Simulation summary

HSE predicts that monoclinic Au2GeO3 [Cc, No. 9] has a computed energy band gap of 1.61 eV. r2SCAN+SOC gives SbSBr [Pnma] an intrinsic Seebeck coefficient at 900 K with DOS scattering of -892 μV K⁻¹.